DFT results

- double-layer Pb5S2I6: r²SCAN+rVV10 (remark: this method failed a lab check: normal stiffness) out-of-plane interlayer stiffness 55.2 GPa/nm